First-principles data

With r2SCAN meta-GGA, we obtain for gamma-WO<sub>3</sub> an avg. on-site spring constant k of W of 746 N/m and an avg. on-site spring constant k of O of 281 N/m. With r²SCAN+U, we obtain for Bi2MnRuO8 (Cmmm) an avg. on-site spring constant k of Bi of 303 N/m, an avg. on-site spring constant k of Mn of 208 N/m, an avg. on-site spring constant k of Ru of 406 N/m and an avg. on-site spring constant k of O of 153 N/m.